Simulation summary

When a Sr-on-Sc antisite (Sr_Sc) in Sr₂Sc₂(B₂O₅)(BO₃)₂ (No. 2) is calculated with r2SCAN with HSE06 band edges (remark: further charges may be stable), the zero-phonon line energy E_ZPL for capture of an electron by the defect with charge 0 is 4.90 eV, the Franck–Condon relaxation energy on electron trapping by the 0 charge state is 1.27 eV, the average phonon energy ⟨ħω⟩ for electron trapping at a defect of charge 0 is 92 meV, the classical electron capture barrier ΔE_b (initial charge 0) is 2.59 eV, the luminescence peak if a centre of charge 0 captures an electron radiatively is 3.63 eV and the photoluminescence linewidth at 300 K for recombination of a conduction-band electron with the defect in charge state 0 is 0.83 eV.
When an oxygen–silicon divacancy (V_O–V_Si) in quartz (silicon dioxide) (No. 154) is calculated with r²SCAN (remark: v_O–v_Si(-2) may not be converged; v_O–v_Si(-4) may not be converged), the trap level E_t − E_v (-2/-4) is 6.88 eV.
When B at the Si position (B_Si) in orthorhombic inverse perovskite Sr₃SiO (in the growth limit that most favours this defect) is calculated with r2SCAN+rVV10 with HSE06 band edges, the formation energy at the VBM for charge state +1 is 2.41 eV, the formation energy at the VBM for charge state 0 is 2.46 eV and the formation energy at the VBM for charge state -1 is 2.83 eV.
When scheelite-type NaSmW₂O₈ (No. 82) is calculated with r2SCAN+rVV10 (remark: 4f moments left out), the net magnetic moment μ is 0.00 μ_B/atom.
We ran r2SCAN, from the optical spectrum on Y9Mg4Co (P63/mmc) and found that its intraband plasma frequency is 1.45 eV.
We ran r2SCAN+rVV10 on BeInAl₂AsSe₄ (No. 1) and found that its average volume per atom is 23.6 Å³/atom.
When marcasite-type RuSb2 (Pnnm) is calculated with r2SCAN with spin–orbit coupling (remark: The undoped crystal's own electrons and holes change the coefficient by 10 μV/K or more up to 10¹⁸ per cm³ at 300 K, up to 10²⁰ at 600 K and up to 10²⁰ at 900 K, and the second set's often at heavier doping and lower temperature too. Those values hang on the gap, and on giving electrons and holes the same relaxation time. HSE06 gives these bands a gap of 0.52 eV), the relaxation-time-normalized electrical conductivity of the undoped crystal parallel to the a axis at 300 K is 0.098 ×10¹⁸ per Ω m s, the relaxation-time-normalized electrical conductivity of the undoped crystal parallel to the a axis at 600 K is 1.5 ×10¹⁸ per Ω m s, the relaxation-time-normalized electrical conductivity of the undoped crystal parallel to the a axis at 900 K is 5.2 ×10¹⁸ per Ω m s, the conductivity-to-relaxation-time ratio (undoped, b direction, 300 K) is 0.073 ×10¹⁸ per Ω m s, the conductivity-to-relaxation-time ratio (undoped, b direction, 600 K) is 1.3 ×10¹⁸ per Ω m s and the conductivity-to-relaxation-time ratio (undoped, b direction, 900 K) is 4.5 ×10¹⁸ per Ω m s.
We ran r2SCAN+D3(BJ) on HfZrBr₈ (No. 3) (remark: doubtful) and found that its average electron effective mass is 5.38 m_e.
When free carriers (electrons) in Sr₃Al₂O₆ (tristrontium aluminate) (No. 139) is calculated with HSE06 with spin–orbit coupling, the thermopower at 900 K for a doping level of 1e+18 cm⁻³ is -624 μV K⁻¹, the thermopower at 900 K for a doping level of 1e+19 cm⁻³ is -428 μV K⁻¹, the thermopower at 900 K for a doping level of 1e+20 cm⁻³ is -243 μV K⁻¹ and the thermopower at 900 K for a doping level of 1e+21 cm⁻³ is -98 μV K⁻¹.
We ran r²SCAN on ZnMnCr₄S₈ (No. 216) and found that its average volume per atom is 18.1 Å³/atom.
We ran vdW-DF3-opt2 on Bi at the Sn position (Bi_Sn) (site 2 of 5) in Sn₅Ge₈Si (No. 8) (on 1 of 15 sublattice sites) (remark: doubtful) and found that its substitution energy E_sub is 0.85 eV.
We ran HSE06 on TaPd2Ni (I4/mmm) and found that its Θ_D (elastic) is 378.2 K.
When Fe₅Ni₂Pt (No. 139) is calculated with r2SCAN with spin–orbit coupling, the spin magnetization is 1.97 T.
When C₁₀H₇N₃S₂ (No. 11) is calculated with r²SCAN, the r2SCAN gap without SOC is 2.47 eV.
When ZnNi₂O₃(O₂) (No. 12) is calculated with r²SCAN, the net magnetic moment μ is 0.25 μ_B/atom.
When AlGeO₃ (No. 162) is calculated with a photodiode's simulation (drift-diffusion, with HSE06's gap and AMSET on r2SCAN's bands), the photodiode f_3dB is 19.43 GHz, the η × f_3dB is 19.42 GHz, the J_sat is 2152.8 A/cm² and the quantum efficiency at a wavelength of 213 nm is 100 %.